Within RPBE, the (101) surface of CaY2ThC5 (P2/m) is found to have an E_ad of N using RPBE of -1.14 eV.
The (110) facet of Ge2Ru4Y (P42/mnm) was studied in RPBE, where its E_ad of N using RPBE equals -0.42 eV.
The (100) facet of Al2Fe2Mn (Cmmm) (slab: large) was studied in RPBE, where its E_ad of N using RPBE equals -0.94 eV, its E_ad of O using RPBE equals -0.73 eV and its nitrogen adsorption energy minus oxygen adsorption energy calculated with the RPBE functional equals -0.21 eV.
Within RPBE, AlCoNb (Cmcm) (remark: −1.68 eV and −1.85 eV on other faces) is found to have an E_ad of N using RPBE of -1.36 eV.